Calculated properties

Crystal & Symmetry & Method & Result \\
\hline
Sn2Ge2SSe3 & R3m & MACE-MPA-0 (machine-learned potential) & unit cell volume (hexagonal axes) 602.6 Å³; number of formula units Z 3 \\
Ta2WCN2 & Amm2, No. 38 & PBE & volume of the conventional unit cell 129.8 Å³; number of formula units Z 2; volume per atom 10.82 Å³ \\
perovskite YRuO3 & - & PBEsol & volume of the unit cell 223.2 Å³; number of formula units Z 4; volume per atom 11.16 Å³ \\
ZnNiFe4O8 & F-43m & r2SCAN+U & cell volume 603.7 Å³; number of formula units Z 4 \\
TaSbO4F2 & Imma, No. 74 & r2SCAN & conventional cell volume (32 atoms) 575.0 Å³; volume per atom 17.97 Å³ \\
Sc3Ni2Zn4 & C2/m, No. 12 & r2SCAN & unit cell volume (Z = 2) 286.4 Å³; volume per atom 15.91 Å³ \\
TaSi2C3 & I-4m2, No. 119 & optB88-vdW & cell volume V 141.5 Å³; number of formula units Z 2 \\
Li4Al4SiGe3 & P-43m, No. 215 & PBEsol & cell volume V (12 atoms) 209.5 Å³; volume per atom 17.46 Å³ \\
IrSi & P213, No. 198 & PBE & unit-cell volume 108.5 Å³; number of formula units Z 4 \\
Ti2RuCu & P4/mmm, No. 123 & PBEsol & unit cell volume (4 atoms) 56.19 Å³ \\
Mg5ZnO6 & Amm2, No. 38 & MACE-MPA-0 (machine-learned potential) & volume of the conventional unit cell 272.1 Å³; number of formula units Z 2 \\
Cs4HgSb2 & R-3m, No. 166 & r2SCAN+rVV10 & unit cell volume (hexagonal axes, 21 atoms) 1122 Å³; volume per atom 53.44 Å³ \\
Ni3(BO3)2 & Pnnm & r2SCANh & unit cell volume 198.2 Å³; number of formula units Z 2; volume per atom 9.010 Å³ \\
InAl2N3 & I-4m2, No. 119 & PBEsol & conventional cell volume (12 atoms) 143.7 Å³; volume per atom 11.98 Å³ \\
Fe6CoNi & P-6m2, No. 187 & MACE-MPA-0 (machine-learned potential) & unit cell volume 95.48 Å³; number of formula units Z 1; volume per atom 11.94 Å³ \\
Hf2SnSe4Te2 & C2/m, No. 12 & optB88-vdW & cell volume V (Z = 2) 520.4 Å³ \\